[r2SCAN] Ce2UPu3P6 (space group C2/m): Ce spin moment magnitude (with SOC) = 0.78 μ_B, U spin moment magnitude (with SOC) = 2.02 μ_B, Pu spin moment magnitude (with SOC) = 4.47 μ_B, net spin magnetic moment including spin–orbit interaction = 18.46 μB per formula unit
[r2SCAN] YRu2P2 (space group I4/mmm): percent change in lattice parameter a per 1% change in volume = 0.25, Δc/c_0 in percent at a ΔV/V_0 of 1% = 0.50
[r2SCAN+rVV10] MnAl2Si (space group P63/mmc): largest atom-resolved magnetic moment = 0.76 μ_B, J_s = 0.00 T, absolute value of the spin polarization at E_F = 0.00 %, energy by which FM order is favored over the best competing order = -10 meV per magnetic atom
[HSE06] lithium iron tin oxide (LiFeSn₂O₆) (space group C2/c, monoclinic) (remark: not the ground state): maximum local spin moment = 4.152 μ_B